r2SCAN meta-GGA run on Fe5Si3 in Cmmm, orthorhombic finished: unit cell volume = 166.9 Å³, number of formula units Z = 2, volume per atom = 10.43 Å³
DFT-LDA run on Ag7Cu in Fm-3m, cubic finished: unit cell volume = 497.8 Å³, number of formula units Z = 4
rev-vdW-DF2 run on MoS3TeW in Cm, monoclinic finished: unit cell volume = 239.2 Å³, number of atoms in the cell = 12
HSE06 hybrid DFT run on praseodymium oxytelluride (Pr2O2Te) in I4/mmm, tetragonal finished: unit cell volume (10 atoms) = 217.9 Å³
GGA-PBEsol run on AlIn2Sb3 in I-4m2, tetragonal finished: unit cell volume (Z = 2) = 392.9 Å³
GGA-PBE run on O3PbSn2 in P2_1/m, monoclinic finished: unit cell volume (12 atoms) = 247.5 Å³
PET-OMat-S (machine-learned potential) run on Ni3Cd3Te4 in Pm finished: unit cell volume = 239.3 Å³, number of atoms in the cell = 10, volume per atom = 23.93 Å³
r2SCAN meta-GGA run on Ti2PtAl in P3m1 finished: unit cell volume = 64.13 Å³, number of atoms in the cell = 4